## NdB3O6 (C2/c)
HSE06 results
lattice thermal conductivity κ_a at 300 K (Boltzmann transport, HSE06 hybrid functional): 6.13 W/m·K
κ_lat along the b axis at 300 K from the phonon Boltzmann equation in HSE06: 2.77 W/m·K
κ_L along c at 300 K (HSE06, phonon BTE): 3.13 W/m·K
cutoff MFP giving half of the total lattice thermal conductivity at 300 K by the BTE with the HSE06 hybrid functional: 7.9 nm
isotopically pure mean κ_L at 300 K (HSE06, BTE): 5.02 W/m·K
fractional four-phonon scattering rate Γ_4/Γ_tot of heat-carrying phonons at 300 K from the HSE06 Boltzmann transport equation (BTE): 10.6 %